Compound	Space group	Functional	Magnetic moment [μB/formula unit]
Sc2Pd21P6 (scandium palladium phosphide)	Fm-3m, cubic	DFT (r2SCAN)	0.00